r2SCAN+rVV10 gives Fm-3m Cu(100) on Cmc21 Ca3Ti2O7(100) (remark: this method failed a lab check: work of separation) a work of interfacial separation of 1.01 J/m^2.
r2SCAN+rVV10 gives Zr3Te (110) (I-4) deposited on LaPb3 (110) (Pm-3m) a work of interfacial separation of 2.57 J/m^2, a minimum interfacial distance of 2.86 Å and a V_CPD of -0.45 eV.